With r2SCAN meta-GGA, we obtain for Br1 I2 N3 Sr6 in P$\bar{3}$m1, No. 164 a unit-cell volume (12 atoms) of 314.5 Å³ and a volume per atom of 26.21 Å³.

With r2SCAN meta-GGA, we obtain for Ga9 O8 in C2/m, No. 12 a conventional cell volume of 431.1 Å³ and a number of formula units Z of 2.

With PET-OMat-S (machine-learned potential), we obtain for Cr4 Mg1 Ni1 O8 in F$\bar{4}$3m, No. 216 a volume of the unit cell of 609.5 Å³ and a number of atoms in the cell of 56.

With WC, we obtain for CaNiC in P42/mmc a conventional cell volume of 92.60 Å³ and a number of atoms in the cell of 6.

With r2SCAN meta-GGA, we obtain for Bi5 La6 Sb1 in C2/m, No. 12 a unit cell volume (24 atoms) of 878.7 Å³ and a volume per atom of 36.61 Å³.

Calculations on GaF3 in C2/m with r2SCAN meta-GGA yield a unit cell volume of 207.8 Å³, a number of formula units Z of 4 and a volume per atom of 12.99 Å³.

Calculations on Al2 B1 F3 O3 in R32, No. 155 with r2SCAN meta-GGA yield a unit cell volume (hexagonal axes) of 255.7 Å³, a number of atoms in the cell of 27 and a volume per atom of 9.470 Å³.

With LAK, we obtain for Ir a volume of the unit cell (4 atoms) of 58.49 Å³.